First-principles data

crystal  space group  method  largest local spin magnetic moment μ<sub>spin</sub> [μ_B]
TiTe5  Cmmm  HSE03  1.085